{"formula": "CaSiAs2", "sg": "I-42d", "xc": "DFT-HSE06", "unit-cell volume (Z = 4) [Å³]": 386.5}
{"formula": "HfZr3N4", "sg": "P-6m2", "xc": "DFT (LDA)", "unit-cell volume [Å³]": 91.84, "number of atoms in the cell": 8}
{"formula": "Ga2TeS", "sg": "P-3m1", "xc": "rev-vdW-DF2", "unit-cell volume [Å³]": 419.2, "number of formula units Z": 4}
{"formula": "CsCdI2Br", "sg": "Pmmm", "xc": "DFT-PBEsol", "unit-cell volume (5 atoms) [Å³]": 187.9, "volume per atom [Å³]": 37.58}
{"formula": "WMoCo6", "sg": "P-6m2", "xc": "EAM (force field)", "unit-cell volume [Å³]": 97.35, "number of formula units Z": 1}
{"formula": "ordered PbS0.75Te0.25", "sg": "Cmmm", "xc": "LAK", "unit-cell volume [Å³]": 485.8, "number of atoms in the cell": 16, "volume per atom [Å³]": 30.36}
{"formula": "Mg2PbSiP4", "sg": "I-4", "xc": "PBEsol+D3(BJ)", "unit-cell volume [Å³]": 369.4, "number of formula units Z": 2}
{"formula": "Cs3ClI2", "sg": "P-3m1", "xc": "DFT-HSE06", "unit-cell volume [Å³]": 322.6, "number of formula units Z": 1}
{"formula": "ZrO2", "sg": "C2/m", "xc": "DFT-r2SCAN", "unit-cell volume [Å³]": 268.3, "number of formula units Z": 6}
{"formula": "Ca3BeF8", "sg": "Cmmm", "xc": "DFT-PBE", "unit-cell volume (24 atoms) [Å³]": 308.9, "volume per atom [Å³]": 12.87}
{"formula": "NaBi2NbSe6", "sg": "C2/m", "xc": "DFT-PBEsol", "unit-cell volume [Å³]": 1111, "number of atoms in the cell": 40}
{"formula": "HgP2", "sg": "P43212", "xc": "DFT-HSE06", "unit-cell volume (24 atoms) [Å³]": 552.3, "volume per atom [Å³]": 23.01}
{"formula": "ordered W0.5Mo0.5Te2", "sg": "Cm", "xc": "PBE+D3(BJ)", "unit-cell volume (12 atoms) [Å³]": 292.7}
{"formula": "BaPO3", "sg": "Fm-3m", "xc": "vdW-DF2", "unit-cell volume [Å³]": 522.9, "number of formula units Z": 8}
{"formula": "YAgSTe", "sg": "R-3m", "xc": "r2SCAN+rVV10", "unit-cell volume (hexagonal axes, Z = 6) [Å³]": 610.1, "volume per atom [Å³]": 25.42}
{"formula": "PbGd4O4Br", "sg": "P42/mmc", "xc": "r2SCAN+rVV10", "unit-cell volume (Z = 4) [Å³]": 796.0}
{"formula": "PbNb6O16", "sg": "Amm2", "xc": "DFT-HSE06", "unit-cell volume [Å³]": 592.1, "number of formula units Z": 2}
{"formula": "K2TaNbO6", "sg": "Fm-3m", "xc": "MACE-MPA-0 (machine-learned potential)", "unit-cell volume [Å³]": 528.8, "number of formula units Z": 4}
{"formula": "CuIn4AlS8", "sg": "P-42m", "xc": "PET-OMat-S (machine-learned potential)", "unit-cell volume (Z = 1) [Å³]": 349.2}
{"formula": "Ag4Pt4Bi", "sg": "I4/mmm", "xc": "DFT-HSE06", "unit-cell volume [Å³]": 309.5, "number of formula units Z": 2, "volume per atom [Å³]": 17.19}
{"formula": "ordered Cs0.25K0.75Cl", "sg": "Cmmm", "xc": "r2SCAN+D4", "unit-cell volume (16 atoms) [Å³]": 540.5, "volume per atom [Å³]": 33.78}
{"formula": "In2Ga2P3Sb", "sg": "Cmm2", "xc": "SG4", "unit-cell volume [Å³]": 392.5, "number of formula units Z": 2}
{"formula": "Mg2HgSn3I12", "sg": "P-1", "xc": "DFT-HSE06", "unit-cell volume (18 atoms) [Å³]": 770.4}
{"formula": "ordered Sn0.1Si0.4Ge0.5", "sg": "I-4m2", "xc": "DFT-PBEsol", "unit-cell volume [Å³]": 455.7, "number of atoms in the cell": 20}